DFT results

| crystal | space group | theory | result |
|---|---|---|---|
| monoclinic lanthanum yttrium scandium oxide (La₂YScO₆) | P2₁/c | r²SCAN | La RMS displacement per axis at 0 K 0.035 angstrom; Y RMS displacement per axis at 0 K 0.034 angstrom; Sc RMS displacement per axis at 0 K 0.040 angstrom; O RMS displacement per axis at 0 K 0.060 angstrom |
| AgScSnSe4 | Imma | r2SCAN+rVV10 | Ag RMS displacement per axis at 0 K 0.050 angstrom; Sc RMS displacement per axis at 0 K 0.052 angstrom; Sn RMS displacement per axis at 0 K 0.041 angstrom; Se RMS displacement per axis at 0 K 0.044 angstrom |
| RbNd2CuS4 | Cmcm | r²SCAN | Rb RMS displacement per axis at 0 K 0.051 angstrom; Nd RMS displacement per axis at 0 K 0.036 angstrom; Cu RMS displacement per axis at 0 K 0.053 angstrom; S RMS displacement per axis at 0 K 0.053 angstrom |
| Mn2(SO4)(OH)2 | C2/c | r2SCAN+U | Mn RMS displacement per axis at 0 K 0.047 angstrom; H RMS displacement per axis at 0 K 0.134 angstrom; S RMS displacement per axis at 0 K 0.043 angstrom; O RMS displacement per axis at 0 K 0.062 angstrom |
| monoclinic titanium tungsten oxide (Ti₂WO₆) | C2/m | r2SCAN+U | Ti RMS displacement per axis at 0 K 0.042 angstrom; W RMS displacement per axis at 0 K 0.026 angstrom; O RMS displacement per axis at 0 K 0.052 angstrom |
| TmP5 | P21/m | r²SCAN | Tm RMS displacement per axis at 0 K 0.033 angstrom; P RMS displacement per axis at 0 K 0.048 angstrom |
| hexagonal sodium calcium indium phosphide (Na₃Ca₃InP₄) | P6₃mc | r²SCAN | Na RMS displacement per axis at 0 K 0.078 angstrom; Ca RMS displacement per axis at 0 K 0.058 angstrom; In RMS displacement per axis at 0 K 0.039 angstrom; P RMS displacement per axis at 0 K 0.057 angstrom |
| ZnScMo3O8 | Cc | r2SCAN+U | Zn RMS displacement per axis at 0 K 0.041 angstrom; Sc RMS displacement per axis at 0 K 0.042 angstrom; Mo RMS displacement per axis at 0 K 0.033 angstrom; O RMS displacement per axis at 0 K 0.054 angstrom |
| PbSnS3 | Pnma | r2SCAN+rVV10 | Pb RMS displacement per axis at 0 K 0.040 angstrom; Sn RMS displacement per axis at 0 K 0.038 angstrom; S RMS displacement per axis at 0 K 0.052 angstrom |
| tetragonal Tl₅Se₂I | I4/mcm | r2SCAN+rVV10 | Tl RMS displacement per axis at 0 K 0.046 angstrom; Se RMS displacement per axis at 0 K 0.053 angstrom; I RMS displacement per axis at 0 K 0.050 angstrom |
| rhombohedral TlSbTeSe | R3m | r2SCAN+rVV10 | Tl RMS displacement per axis at 0 K 0.045 angstrom; Sb RMS displacement per axis at 0 K 0.047 angstrom; Te RMS displacement per axis at 0 K 0.041 angstrom; Se RMS displacement per axis at 0 K 0.049 angstrom |
| orthorhombic copper aluminum titanium sulfide (CuAlTiS₄) | Imma | r²SCAN | Cu RMS displacement per axis at 0 K 0.048 angstrom; Al RMS displacement per axis at 0 K 0.055 angstrom; Ti RMS displacement per axis at 0 K 0.052 angstrom; S RMS displacement per axis at 0 K 0.049 angstrom |
| monoclinic Ba₂AlGeP | P2₁/m | r2SCAN+rVV10 | Ba RMS displacement per axis at 0 K 0.043 angstrom; Al RMS displacement per axis at 0 K 0.056 angstrom; Ge RMS displacement per axis at 0 K 0.050 angstrom; P RMS displacement per axis at 0 K 0.055 angstrom |
| BiTiRuO6 | P312 | r²SCAN | Bi RMS displacement per axis at 0 K 0.034 angstrom; Ti RMS displacement per axis at 0 K 0.043 angstrom; Ru RMS displacement per axis at 0 K 0.032 angstrom; O RMS displacement per axis at 0 K 0.057 angstrom |
| GaGeSe3 | P-31m | r2SCAN+rVV10 | Ga RMS displacement per axis at 0 K 0.050 angstrom; Ge RMS displacement per axis at 0 K 0.042 angstrom; Se RMS displacement per axis at 0 K 0.044 angstrom |
| monoclinic FePS | P2₁/c | r²SCAN | Fe RMS displacement per axis at 0 K 0.033 angstrom; P RMS displacement per axis at 0 K 0.042 angstrom; S RMS displacement per axis at 0 K 0.040 angstrom |